Q: What does r2SCAN meta-GGA give for ScCo12B6 (R-3m)?
A: The saturation magnetization is 0.63 T and the spin polarization at E_F is -39 %.

Q: What does r2SCAN meta-GGA give for Fe7Zr2 (C2/m)?
A: The saturation magnetization is 1.44 T and the spin polarization at E_F is -16 %.

Q: What does r2SCAN meta-GGA give for AlGe5La12 (Immm)?
A: The saturation magnetization is 0.014 T and the spin polarization at E_F is -1 %.

Q: What does r2SCAN+U give for Fr2KCeF6 (Fm-3m)?
A: The saturation magnetization is 0.051 T.

Q: What does r2SCAN meta-GGA give for Ba3Ta2N5F2 (I4/mmm)?
A: The saturation magnetization is 0.019 T and the spin polarization at E_F is -39 %.

Q: What does r2SCAN+U+rVV10 give for Cl6KLi2Ti (P-1)?
A: The saturation magnetization is 0.047 T.

Q: What does r2SCAN meta-GGA give for Ta3WMn8 (P1)?
A: The saturation magnetization is 0.11 T and the spin polarization at E_F is 22 %.

Q: What does r2SCAN meta-GGA give for MoZr2 (C2/m)?
A: The saturation magnetization is 0.15 T and the spin polarization at E_F is 5 %.

Task: estimate the r2SCAN meta-GGA result for cerium tetraboride (CeB4) (P4/mbm).
Answer: saturation magnetization 0.056 T and spin polarization at E_F 30 %

Q: What does r2SCAN meta-GGA give for ordered W0.25Mo0.75Fe2 (R3m)?
A: The saturation magnetization is 1.57 T and the spin polarization at E_F is 30 %.

Q: What does r2SCAN+U give for Br8K3PuRb3 (R-3m)?
A: The saturation magnetization is 0.11 T.

Q: What does r2SCAN meta-GGA give for BiInSc6 (P4/mmm)?
A: The saturation magnetization is 0.33 T and the spin polarization at E_F is 58 %.

Q: What does r2SCAN+rVV10 give for AlCr3Te8V (R3m)?
A: The saturation magnetization is 0.33 T and the spin polarization at E_F is 90 %.

Q: What does r2SCAN meta-GGA give for AlIrO6Rh (P-31c)?
A: The saturation magnetization is 0.38 T and the spin polarization at E_F is 8 %.

Task: estimate the r2SCAN meta-GGA result for Ba17Ca12 (I-43m).
Answer: saturation magnetization 0.011 T and spin polarization at E_F 7 %

Task: estimate the r2SCAN+U result for Li4NiO16P4V3 (Pm).
Answer: saturation magnetization 0.041 T

Q: What does r2SCAN meta-GGA give for Se2SnTi (P-6m2)?
A: The saturation magnetization is 0.086 T and the spin polarization at E_F is 66 %.

Q: What does r2SCAN+U give for chromia (Cr2O3) (Ia-3)?
A: The saturation magnetization is 1.39 T.

Q: What does r2SCAN meta-GGA give for Fe6Ni2Pt (C2/m)?
A: The saturation magnetization is 2.02 T and the spin polarization at E_F is -58 %.

Task: estimate the r2SCAN meta-GGA result for Cr3W (Cmcm).
Answer: saturation magnetization 0.014 T and spin polarization at E_F -5 %

Q: What does r2SCAN meta-GGA give for Ni2FeGa (Fm-3m)?
A: The saturation magnetization is 0.94 T and the spin polarization at E_F is -61 %.
In experiments on Ni2FeGa (orthorhombic martensite), the saturation moment per atom is 0.792 μB (5 K).

Q: What does r2SCAN+U give for MnO7P2 (P-1)?
A: The saturation magnetization is 0.29 T.

Q: What does r2SCAN+U give for CrO12V5 (C2)?
A: The saturation magnetization is 0.35 T.

Task: estimate the r2SCAN meta-GGA result for PdRbS4U2 (Cmcm).
Answer: saturation magnetization 0.30 T and spin polarization at E_F 100 %